Calculated properties

Crystal  Symmetry  Case  Functional  Result
tetragonal Fe2CoNiN  P4/mmm  -  r²SCAN  net magnetization 1.55 μB/atom
orthorhombic Pt5Au3  Pmmm  -  r²SCAN  interband contribution to ε_2 at 0.5 eV 107; interband contribution to ε_2 at 0.75 eV 58; interband contribution to ε_2 at 1 eV 43; interband contribution to ε_2 at 1.25 eV 33; interband contribution to ε_2 at 1.5 eV 26; interband contribution to ε_2 at 2 eV 17
orthorhombic Ti5Pt  Cmmm  -  r²SCAN  mean atoms-in-molecules (AIM) basin volume for Ti 14.5 Å^3; mean atoms-in-molecules (AIM) basin volume for Pt 27.1 Å^3
cubic Y3Cu3Sb4  I-43d  native Y interstitial, in the growth that favours it most  r2SCAN with HSE06 band edges  formation energy (E_F = E_g/2) 5.72 eV